CdI2-type zirconium ditelluride, wavelength: 705, thickness: 10 / r2SCAN+D4 / share of sunlight that a flat surface absorbs 58 % / transmittance of daylight through a film 10 nm thick 59 % / width of the hyperbolic range of photon energy 0.00 eV / contrast of the reflectance between polarisations at 705 nm 36 points